Simulation summary

crystal; space group; case; functional; remark; result; experiment
wurtzite MgO; P6_3mc, #186; at 600 K; DFT-r2SCAN; -; "κL ∥ a (within one 100 nm grain) 32 W/mK; lattice thermal conductivity along the b axis within a single 100 nm grain 32 W/mK; c-axis lattice thermal conductivity of a single 100 nm grain 44 W/mK"; -
natisite-type VLi2SiO5; -; -; r2SCAN+U shifted to the HSE06 gap; -; "static index of refraction (electronic only) 1.79; high-frequency relative permittivity 3.21; n at 589 nm 1.82; long-wavelength refractive-index anisotropy 0.116; optical birefringence at 589 nm 0.123; Abbe value 46"; -
Sn2Ag4La3; C2/m, #12; -; DFT-r2SCAN; -; "mean Bader charge on lanthanum atoms 1.54 e; mean Bader charge on silver atoms -0.69 e; mean Bader charge on tin atoms -0.92 e"; -
Mo5Nb5Si6; Cm, #8; -; DFT-r2SCAN; -; "ωp 2.48 eV; rms Fermi velocity ⟨v_F²⟩^(1/2) 2.49 ×10⁵ m/s; ρλ 21.9 ×10⁻¹⁶ Ω m²; plasma frequency along the direction where it is lowest 2.26 eV; ωp,max 2.86 eV; ρ × λ (best axis) 17.0 ×10⁻¹⁶ Ω m²"; -
PtMg2Sr; R3m, #160; (11-20) slab, 13.8 Å film; DFT-HSE06; doubtful; DOS within ~0.2 eV of EF 0.459 states/eV per atom; -
Zn3Ir2Mg; Cmmm, #65; -; DFT-r2SCAN; -; "absorption cross section per particle volume (C_abs/V) for a small sphere immersed in water, 400 to 700 nm 19 μm²/μm³; absorption cross section per particle volume (C_abs/V) for a small sphere immersed in water, 700 to 1350 nm 5.4 μm²/μm³"; -
Cu0.375Ag0.625AlSe2; I-42d; random alloy; DFT-HSE06; -; "computed band gap including spin-orbit coupling 2.17 eV; computed bowing parameter b of the energy gap 0.40 eV"; -
In3GaO6; R-3; interstitial Li; a hydrogen-like model (on r2SCAN's band mass); a hydrogen-like estimate; "EC − ED 0.02 eV; deepest defect energy level (above the VBM or below the CBM, whichever is closer) 0.02 eV"; -
cinnabar (HgS); P3221; -1.5% biaxial strain in the (11-20) plane; r2SCANh; -; computed minimum direct energy gap 2.483 eV; unstrained HgS (red HgS, P3121): band gap 2.1 eV
Sr2ThO4; Pbam; -; DFT-r2SCAN; -; "shear modulus μ 50 GPa; modulus of elasticity 128 GPa"; -
InPtY2; P4/mmm, #123; -; DFT-PBEsol; -; average volume per atom 23.1 Å^3/atom; -
4H-AlN; P63mc; -; DFT-r2SCAN; -; "frequency of the strongest Raman-active phonon 660 cm-1; % of total integrated Raman intensity in the dominant peak 29; isotropic average of the electronic dielectric tensor 4.24"; AlN (zinc blende, F-43m): electronic permittivity 4.2
Bi2PdCs2; Cmcm, #63; (110) slab, terminated by Cs over Bi and Cs, from the bulk band edges; r2SCAN+rVV10; -; surface electron affinity χ 1.80 eV; -
IrYGe; P4/nmm, #129; -; DFT-r2SCAN; -; "CIE 1976 lightness 76; color coordinate a* -3; colour coordinate b* 0.00; CIELAB chroma C* 3"; -
HgMn3Te4; P1, #1; -1.5% uniaxial strain along [010]; DFT-HSE06; -; computed energy band gap 1.95 eV; -
YLaSb2O8; I-4, #82; -; DFT-r2SCAN; -; "high-frequency relative permittivity 4.07; lattice contribution to the permittivity ε_latt 16.1; index of refraction 2.02; optical anisotropy Δn 0.030; reflectivity below the band gap 0.114; electronic polarizability αe 19.5 Å³ per formula unit"; -
Ta4ZnC2As; P-6m2; -; DFT-r2SCAN; -; "tantalum 5d density of states at the Fermi energy per eV per tantalum atom 0.56; zinc 3d density of states at the Fermi energy per eV per zinc atom 0.018; carbon 2p density of states at the Fermi energy per eV per carbon atom 0.066; arsenic 4s density of states at the Fermi energy per eV per arsenic atom 0.031; arsenic 4p density of states at the Fermi energy per eV per arsenic atom 0.081"; -
DyTlSe2; R-3m, #166; at 300 K; r2SCAN+rVV10; -; "median mean free path of heat carriers 9.6 nm; median vg of heat-carrying phonons 1.6 km/s; median relaxation time of heat-carrying phonons 7.1 ps"; -
MgZn2F6; P-31m; electrons; HSE06 + spin-orbit coupling; -; "S (300 K, doping 1e+18 cm⁻³) -405 μV/K; S (300 K, doping 1e+19 cm⁻³) -214 μV/K; S (300 K, doping 1e+20 cm⁻³) -68 μV/K"; -
B19 IrW; -; -; DFT-r2SCAN; -; "ħω_p 6.7 eV; vF,rms 0.65 ×10⁶ m/s; electron–phonon coupling-weighted log-average phonon energy ħω_log 17 meV; Allen–Dynes root-mean-square phonon frequency ω2 18 meV; electron-phonon coupling constant λ times mean square phonon energy 160 meV²; phonon energy at 50% of the integrated e-ph coupling strength λ 18 meV"; -
ZnPt2Ba6; C2/m, #12; -; DFT-r2SCAN; -; compression modulus 10 GPa; -
Rh3As2; P21/m; -; DFT-r2SCAN; -; DOS at the Fermi level 0.40 per eV per atom; -
Ba6Sb2AsTe; P2_1/c, #14; -; r2SCAN+rVV10; -; Fermi-level DOS including spin-orbit effects 0.28 per eV per atom; -
Ga4Ni4ScMgLa2; C2/m, #12; -; HSE12s; -; computed energy band gap 0.00 eV; -